Calculated properties

With r²SCAN+rVV10, we obtain for NaC3 (space group P-3m1) a magnetic moment of 0.00 μB per formula unit.
Calculations on KGe₂TaO₇ (space group P3̄1c) with r2SCAN yield a magnetic moment of 0.00 μB per formula unit.
With HSEsol, we obtain for Cs₂TlNbSe₄ (space group P2₁2₁2₁) a magnetic moment of 0.00 μB per formula unit.
With LDA, we obtain for VGeO₄ (space group I4₁md) (remark: other calculations of this phase find no net moment) a magnetic moment per formula unit of 1.00 μB.
Calculations on FeCo₂Ga (space group P4/mmm) with OFR2 (remark: other calculations of this phase find no net moment) yield a total spin moment per formula unit of 4.96 μB.
Calculations on Ag₂MgO₂ (space group P3̄m1) with r2SCAN (remark: the magnetic order is undecided) yield a magnetic moment per formula unit of 0.87 μB.
Calculations on AcRu2Ga2 (space group I4/mmm) with r2SCAN yield a total spin moment per formula unit of 0.00 μB.
With r²SCAN+rVV10, we obtain for MgPdBr₆ (space group R3̄) a magnetic moment of 0.00 μB per formula unit.